Computed values

Zn8Mg3Ca3 [Immm, no. 71] was studied in r2SCAN meta-GGA, where its elastic constant (C44) equals 29.6 GPa, its elastic constant (C55) equals 22.6 GPa and its elastic constant (C66) equals 38.7 GPa.
a Ti5Si3/Si(111) stack, with segregated Pt was studied in r2SCAN with HSE06 band edges (remark: this method failed its lab check), where its electron barrier equals 0.41 eV and its hole barrier equals 0.71 eV.